[DFT-r2SCAN] Sc2GaAlN4 (P4/mmm): unit cell volume = 82.60 Å³, number of formula units Z = 1
[DFT-PBE] normal spinel Mg2TiO4 (Fd-3m): unit cell volume = 604.9 Å³, number of atoms in the cell = 56, volume per atom = 10.80 Å³
[DFT-r2SCAN] InBi (P4/nmm): unit cell volume (4 atoms) = 126.1 Å³, volume per atom = 31.52 Å³
[DFT-r2SCAN] Ti4Pt5Zn (P4/mmm): unit cell volume = 151.2 Å³, number of formula units Z = 1
[DFT-r2SCAN] Sr2Ni3P4 (P-4m2): unit cell volume = 149.8 Å³, number of atoms in the cell = 9, volume per atom = 16.65 Å³
[PBE+D3(BJ)] Hf2ZrS6 (C2/m): unit cell volume = 389.0 Å³, number of formula units Z = 2
[PBE+D3(BJ)] NbSnSe4 (P-3m1): unit cell volume = 138.8 Å³, number of atoms in the cell = 6
[DFT-r2SCAN] La5Sb2As2Te (P6_3/mmc): unit cell volume = 659.6 Å³, number of atoms in the cell = 20